With DFT-LDA, we obtain for intermetallic Mn2Pd3 [I4/mmm, No. 139] (120° spiral spin structure) a magnetization M of 0.0 μ_B/atom.
With r2SCAN meta-GGA, we obtain for the (100) face of intermetallic Zr8Pd3Zn [P4/mmm, No. 123] (top layer half a layer of Zr4Pd2, then Zr4PdZn) an E_vac − EF of 3.3 eV.
With r2SCAN meta-GGA, we obtain for NdCu9Sn4 [I4/mcm] an average Bader charge of Nd of 1.56 e, an average Bader charge of Cu of -0.18 e and an average Bader charge of Sn of 0.01 e.
With r2SCAN meta-GGA, we obtain for CaReO4 (calcium rhenium oxide) [Cmcm, No. 63] a crystallographic density Dx of 6.17 g/cm³, an E_hull (compound itself excluded from the hull) of 0 meV/atom, an energy of cohesion of 5.85 eV atom⁻¹ and an electronic density of states at the Fermi level N(EF) of 0.23 per eV per atom.
With r2SCAN meta-GGA, we obtain for intermetallic Ni4Rh4Zn [I4/mmm, No. 139] an ε″ (interband, 0.5 eV) of 84, an ε″ (interband, 0.75 eV) of 70, an ε″ (interband, 1 eV) of 63, an ε″ (interband, 1.25 eV) of 55, an ε″ (interband, 1.5 eV) of 47 and an ε″ (interband, 2 eV) of 26.
Calculations on YMn4Si2 (yttrium manganese silicide) [Cmmm, No. 65] with r2SCAN meta-GGA (remark: metallic, and in good metals electrons carry most of the heat) yield a ratio of bulk to shear moduli (K/G) of 1.20, a longitudinal sound velocity of 6.05 km/s, a transverse elastic wave velocity vt of 3.80 km/s, a Debye sound velocity vD of 4.18 km/s, a characteristic Debye temperature Θ of 499 K and a theoretical minimum κL of 1.2 W/m·K.
With r2SCAN meta-GGA, we obtain for intermetallic Ca2La2Rh3 [R-3m, No. 166] a volume-normalized absorption cross section of a small nanosphere in water (400–700 nm) of 21 μm²/μm³ and a volume-normalized absorption cross section of a small nanosphere in water (700–1350 nm) of 5.2 μm²/μm³.
With r²SCAN+rVV10, we obtain for CsScGeTe3 [P21/m] a first-neighbor distance r(Ge–Te) of 2.66 Å, a first-neighbor distance r(Sc–Te) of 2.89 Å and a first-neighbor distance r(Cs–Te) of 3.78 Å.
With DFT (PBEsol), we obtain for GaW4GeC2 [P-6m2, No. 187] a lowest Γ-point phonon frequency excluding acoustic modes (imaginary reported as negative) of 57.57 cm-1, a phonon-limited basal-plane resistivity at room temperature of 24.00 μΩ·cm, a c-axis ρe-ph at room temperature of 70.64 μΩ·cm, a λep of 0.825 and a mean free path of electrons at room temperature of 3.376 nm.
Calculations on CoSnSi (cobalt tin silicide) [F-43m, No. 216] with r2SCAN meta-GGA yield a modulus of elasticity in shear of 48 GPa and an E of 129 GPa.
With r²SCAN with spin–orbit coupling, we obtain for C13H20O4 [C2, No. 5] a valence-band spin-splitting energy of 0.00 meV and a spin-orbit-induced spin splitting in the conduction band of 0.00 meV.
Calculations on ZnScAlS4 (zinc scandium aluminum sulfide) [Imma, No. 74] (at a temperature of 600 K) with r2SCAN meta-GGA yield a frequency ω at which the normalized cumulative κL reaches 50% of 51 cm-1 and a frequency ω at which the normalized cumulative κL reaches 90% of 153 cm-1.